Formula  Symmetry  Theory  Volume of the conventional unit cell (Z = 4) [Å³]  Volume per atom [Å³]
orthorhombic FeBSe<sub>3</sub>  Pmn2<sub>1</sub>  r²SCAN+rVV10  375.8  18.79